{"formula": "orthorhombic GaZnHfMg", "sg": "Pmmm", "xc": "DFT-r2SCAN", "bare conduction-electron plasma energy Ep [eV]": 5.01, "lowest principal unscreened plasma frequency [eV]": 4.43, "lowest plasmon energy [eV]": 14.93, "percentage of solar radiation absorbed by an opaque slab [%]": 44, "luminous transmittance T_lum for a 10 nm thin film [%]": 23, "width of the hyperbolic frequency range [eV]": 0.00}
{"formula": "orthorhombic HfAl2O5", "sg": "Cmcm", "xc": "DFT-r2SCAN", "volume per atom [Å³/atom]": 11}
{"formula": "monoclinic Rh2Ca2Sb", "sg": "C2/c", "xc": "DFT-r2SCAN", "number of electrons in occupied 4d states per Rh atom": 8.7, "occupied Rh 4d band centre relative to EF [eV]": -2.04, "number of electrons in occupied 5s states per Sb atom": 1.7, "occupied Sb 5s band centre relative to EF [eV]": -10.07, "number of electrons in occupied 5p states per Sb atom": 3.8, "occupied Sb 5p band centre relative to EF [eV]": -3.69}
{"formula": "tetragonal ZnBeGe2As4", "sg": "I-4", "case": "electron carriers", "xc": "r2SCAN with spin–orbit coupling", "remark": "The undoped crystal's own electrons and holes change the coefficient by 10 μV/K or more up to 10¹⁸ per cm³ at 900 K, and the second set's often at heavier doping and lower temperature too. Those values hang on the gap, and on giving electrons and holes the same relaxation time. r2SCAN usually makes a gap too narrow. HSE06 gives these bands a gap of 1.20 eV", "peak thermoelectric power factor per relaxation time at 300 K for a thermopower magnitude of 100 μV/K or more [×10¹⁰ W/(m K² s)]": 4.6, "peak thermoelectric power factor per relaxation time at 600 K for a thermopower magnitude of 100 μV/K or more [×10¹⁰ W/(m K² s)]": 51}
{"formula": "orthorhombic SnCoCuAu", "sg": "Pmmm", "xc": "DFT-HSE06", "D(E) averaged from about 0.4 eV below to about 0.4 eV above EF [states/eV per atom]": 0.367}
{"formula": "triclinic Ca2Se3O8", "sg": "P-1", "case": "oxygen vacancy defect, on the 2i (0.25, 0.07, 0.96) site", "xc": "r2SCAN with HSE06 band edges", "remark": "further charges may be stable", "E(2+/+) - E_VBM [eV]": 1.32, "E_CBM - E(2+/+) [eV]": 3.61, "E(+/0) - E_VBM [eV]": 2.07, "E_CBM - E(+/0) [eV]": 2.86}
{"formula": "triclinic AuLa3Ge", "sg": "P-1", "xc": "DFT-r2SCAN", "ħω_p [eV]": 1.84, "rms Fermi velocity ⟨v_F²⟩^(1/2) [×10⁵ m/s]": 2.34, "figure of merit ρ0λ [×10⁻¹⁶ Ω m²]": 36.7, "lowest plasma frequency ωp [eV]": 1.70, "ħω_p (max) [eV]": 2.03, "resistivity–mean free path product along the best axis [×10⁻¹⁶ Ω m²]": 31.2}
{"formula": "orthorhombic Ni8V2B", "sg": "Immm", "xc": "DFT-r2SCAN", "magnon bandwidth W [meV]": 80}
{"formula": "tetragonal In2S3", "sg": "I41/amd", "xc": "r2SCAN shifted to the HSE06 gap", "calculated onset–gap separation (E_onset − E_gap) [eV]": 0.65, "energy at which direct absorption first reaches 10 per micrometre [eV]": 3.24, "589 nm absorption coefficient due to k-conserving transitions [per μm]": 0.34, "ideal solar conversion efficiency of a 0.5 micron thick PV cell without phonon-assisted absorption [%]": 12.5}
{"formula": "monoclinic YLaSi2O7", "sg": "C2/m", "case": "C2 ordered phase, 67% dissimilar pairs", "xc": "SevenNet-l3i5 (machine-learned potential)", "volume per atom [Å³/atom]": 14}
{"formula": "tetragonal Al2ScSi", "sg": "I4/mmm", "xc": "DFT-r2SCAN", "shortest Al–Al bond length [Å]": 2.72, "dNN(Sc–Si) [Å]": 2.72}
{"formula": "Ta3SCl7", "sg": "Cm", "xc": "r2SCAN+rVV10", "cohesion energy calculated with SO coupling [eV/atom]": 4.81}